Simulation summary

AM05 run on half-Heusler ZnLiSb finished: cell volume V (Z = 4) = 255.9 Å³
DFT (PBEsol) run on Ta₄SnC₃Ge₂ (space group P3m1, No. 156) finished: cell volume V (10 atoms) = 168.4 Å³, volume per atom = 16.84 Å³
r2SCAN+rVV10 run on high-temperature clinoenstatite (MgSiO₃) finished: cell volume V = 426.4 Å³, number of atoms in the cell = 40
r2SCAN meta-GGA run on MgTiAuCu (space group F-43m) finished: cell volume V (Z = 4) = 252.6 Å³, volume per atom = 15.79 Å³
DFT-LDA run on Ga2TeS (space group P4/mmm) finished: cell volume V (4 atoms) = 83.50 Å³, volume per atom = 20.87 Å³
r2SCAN meta-GGA run on hexagonal Gd₂O₃ (space group P-3m1, No. 164) finished: cell volume V = 70.95 Å³, number of formula units Z = 1
r2SCAN meta-GGA run on Tm2Cu2In (space group P4/mbm) finished: cell volume V = 200.6 Å³, number of atoms in the cell = 10, volume per atom = 20.06 Å³
r2SCAN meta-GGA run on Al₂Ru₂FeMn (space group P4/mmm, No. 123) finished: cell volume V (6 atoms) = 79.62 Å³
DFT (PBEsol) run on GaPt₂Sc (space group I4/mmm, No. 139) finished: cell volume V = 124.1 Å³, number of formula units Z = 2
rev-vdW-DF2 run on Mo₃WTe₈ (space group Imm2, No. 44) finished: cell volume V = 608.9 Å³, number of formula units Z = 2, volume per atom = 25.37 Å³
PET-OMat-S (machine-learned potential) run on Nb₂VTa₃N₆ (space group P31m, No. 157) finished: cell volume V (12 atoms) = 136.1 Å³
r2SCAN+rVV10 run on Pt₂Te (space group P6₃/mmc, No. 194) finished: cell volume V (6 atoms) = 116.0 Å³, volume per atom = 19.33 Å³
r2SCAN+rVV10 run on ScSrCsBr₆ (space group I-4, No. 82) finished: cell volume V = 676.4 Å³, number of formula units Z = 2, volume per atom = 37.58 Å³
r2SCAN meta-GGA run on rock-salt LaS (space group Fm-3m) finished: cell volume V (Z = 4) = 204.9 Å³, volume per atom = 25.61 Å³
PBE+D3 run on Cs2Ag2TiS4 (space group P42/mcm) finished: cell volume V = 487.1 Å³, number of formula units Z = 2
MACE-MPA-0 (machine-learned potential) run on Nb₃TaSb₄ (space group Pmm2, No. 25) finished: cell volume V = 172.1 Å³, number of atoms in the cell = 8, volume per atom = 21.52 Å³